Calculated properties

Compound & Space group & experimental value & Functional & Remark & Result \\
\hline
PtWCl6 & P-1 & - & r²SCAN+rVV10 & - & ρ$_{calc}$ 5.08 g/cm3; ΔE vs. competing phases 101 meV per atom; atomisation energy per atom 3.68 eV per atom \\
NiCu & Pnma & - & DFT-r2SCAN & - & ρ$_{calc}$ 9.27 g/cm3 \\
rhombohedral As$_{7}$B$_{6}$Sc & R3 & - & DFT-r2SCAN & - & ρ$_{calc}$ 4.874 g/cm3; mean distance to the closest neighbouring atom 2.113 angstrom; a-axis length 9.223 angstrom; lattice constant c 8.800 angstrom; mean Sc-site bond distance (CN = 4) 2.536 angstrom \\
tetragonal Hf$_{2}$Pt$_{2}$Ru$_{5}$Zr$_{4}$ & I4/mmm & - & DFT-r2SCAN & - & ρ$_{calc}$ 11.95 g/cm3; ΔE vs. competing phases 36 meV per atom; atomisation energy per atom 6.85 eV per atom; total DOS at the Fermi energy 0.26 per eV per atom \\
tetragonal CoFeRh$_{2}$Ta$_{2}$Zn$_{2}$ & P$\bar{4}$m2 & - & DFT-r2SCAN & - & ρ$_{calc}$ 12.2 g/cm3 \\
CeIr2 & Fd-3m & - & DFT-r2SCAN & - & ρ$_{calc}$ 15.97 g/cm3; ΔE vs. competing phases -96 meV per atom; atomisation energy per atom 6.90 eV per atom \\
cubic Fe$_{3}$Rh$_{4}$Sc & Im$\bar{3}$m & - & DFT-r2SCAN & - & ρ$_{calc}$ 9.21 g/cm3; ΔE vs. competing phases 28 meV per atom; atomisation energy per atom 5.39 eV per atom; total DOS at the Fermi energy 0.71 per eV per atom \\
hexagonal FeGe$_{3}$Mn$_{3}$ & P$\bar{6}$c2 & - & DFT-r2SCAN & - & ρ$_{calc}$ 7.03 g/cm3; ΔE vs. competing phases 102 meV per atom; atomisation energy per atom 3.77 eV per atom; total DOS at the Fermi energy 0.49 per eV per atom \\
monoclinic CCoO$_{6}$W & Pc & - & r²SCAN+U+rVV10 & - & ρ$_{calc}$ 6.12 g/cm3; ΔE vs. competing phases 41 meV per atom \\
MgSn2Sb2 & Cmc21 & - & r²SCAN+rVV10 & - & ρ$_{calc}$ 5.89 g/cm3; ΔE vs. competing phases 140 meV per atom; atomisation energy per atom 2.90 eV per atom; total DOS at the Fermi energy 0.21 per eV per atom \\
orthorhombic MnNOSi & Pca2$_{1}$ & - & DFT-r2SCAN & - & ρ$_{calc}$ 4.19 g/cm3 \\
SrAg2SiS4 & I222 & SrAg2SiS4 (tetragonal, I-42m): density 4.379 g/cm³ (X-ray density) & r²SCAN+rVV10 & - & ρ$_{calc}$ 4.43 g/cm3; ΔE vs. competing phases -14 meV per atom; atomisation energy per atom 4.20 eV per atom \\
Ba2Mg3AgSn4 & P-4m2 & - & DFT-r2SCAN & - & ρ$_{calc}$ 5.40 g/cm3 \\
marcasite-type CrSb$_{2}$ & - & density 7.24 g/cm³ (loellingite) & DFT-r2SCAN & - & ρ$_{calc}$ 6.98 g/cm3; ΔE vs. competing phases 16 meV per atom; atomisation energy per atom 2.94 eV per atom; total DOS at the Fermi energy 0.24 per eV per atom \\
tetragonal ordered In$_{0.2}$Al$_{0.8}$N & I$\bar{4}$ & - & DFT-r2SCAN & - & ρ$_{calc}$ 4.31 g/cm3; ΔE vs. competing phases 43 meV per atom; atomisation energy per atom 5.35 eV per atom \\
ZnSnF4 & C2/c & - & DFT-r2SCAN & - & ρ$_{calc}$ 4.20 g/cm3 \\
triclinic I$_{4}$Sr & P$\bar{1}$ & - & DFT-r2SCAN & - & ρ$_{calc}$ 4.38 g/cm3; atomisation energy per atom 2.53 eV per atom \\
amorphous Zr76Y24 oxide & - & - & r²SCAN+rVV10 & a learned potential made the glass & volumetric mass density 5.378 g/cm3; Young's modulus 132.791 GPa; average number of nearest neighbors per cation 6.564; average bond distance 2.176 angstrom; energy of formation -3.717 eV per atom \\
trigonal As$_{2}$Cs$_{7}$Cu$_{3}$ & P$\bar{3}$m1 & - & DFT-r2SCAN & - & ρ$_{calc}$ 2.78 g/cm3; ΔE vs. competing phases 83 meV per atom; atomisation energy per atom 2.05 eV per atom; total DOS at the Fermi energy 0.33 per eV per atom \\
rhombohedral Ga$_{3}$O$_{6}$Zr & R$\bar{3}$ & - & DFT-r2SCAN & - & ρ$_{calc}$ 5.38 g/cm3; ΔE vs. competing phases 153 meV per atom; atomisation energy per atom 5.49 eV per atom \\
amorphous Fe83B10Ni7 & - & - & DFT-r2SCAN & a learned potential made the glass & density d 7.57 g/cm3 \\
tetragonal Cu$_{3}$In$_{2}$Ti & P4/mmm & - & DFT-PBEsol & - & ρ$_{calc}$ 8.360 g/cm3; mean distance to the closest neighbouring atom 2.702 angstrom; a-axis length 3.043 angstrom; lattice constant c 10.04 angstrom; mean radius of the first coordination shell around the copper site 2.844 angstrom \\
Al$_{2}$O$_{3}$-MgO glass (40 mol% MgO, balance Al$_{2}$O$_{3}$) & - & - & r²SCAN+rVV10 & a learned potential made the glass & volumetric mass density 3.019 g/cm3; Young's modulus 137.721 GPa; average number of nearest neighbors per cation 4.512; average bond distance 1.854 angstrom; energy of formation -3.163 eV per atom \\
rhombohedral CN$_{2}$Zn & R$\bar{3}$m & - & r²SCAN+rVV10 & - & ρ$_{calc}$ 4.18 g/cm3; ΔE vs. competing phases 28 meV per atom; atomisation energy per atom 4.87 eV per atom \\
Ti$_{0.91}$Si$_{0.09}$O$_{2}$ glass & - & - & r²SCAN+rVV10 & a learned potential made the glass & volumetric mass density 3.774 g/cm3; Young's modulus 127.363 GPa; average number of nearest neighbors per cation 5.500; average bond distance 1.915 angstrom; energy of formation -3.247 eV per atom \\
Cu2InAlSeS3 & P1 & - & r²SCAN+rVV10 & - & ρ$_{calc}$ 4.55 g/cm3; ΔE vs. competing phases 25 meV per atom; atomisation energy per atom 4.07 eV per atom \\
NdTh8 & I4/mmm & - & DFT-r2SCAN & - & ρ$_{calc}$ 11.45 g/cm3; ΔE vs. competing phases 24 meV per atom; total DOS at the Fermi energy 1.18 per eV per atom \\
C8H32B6CrO2 & P21/c & - & r²SCAN+rVV10 & not the ground state; doubtful: the run may have ended in a false, metastable or unconverged electronic or spin state & ρ$_{calc}$ 1.193 g/cm3; shortest Cr–neighbor distance in the first coordination shell 1.748 angstrom \\
BaCu2O3 & Cmmm & - & DFT-PBEsol & doubtful & ρ$_{calc}$ 5.871 g/cm3 \\
amorphous Ti59Ta41 oxide & - & - & r²SCAN+rVV10 & a learned potential made the glass & volumetric mass density 5.683 g/cm3; Young's modulus 100.119 GPa; average number of nearest neighbors per cation 5.593; average bond distance 1.945 angstrom; energy of formation -3.162 eV per atom \\
Te$_{50}$S$_{35}$P$_{10}$As$_{5}$ glass & - & - & r²SCAN+rVV10 & a learned potential made the glass & density d 4.37 g/cm3 \\
Sc5Bi4Te & I4/m & - & r²SCAN+rVV10 & - & ρ$_{calc}$ 7.46 g/cm3; ΔE vs. competing phases 8 meV per atom; atomisation energy per atom 4.34 eV per atom; total DOS at the Fermi energy 0.29 per eV per atom \\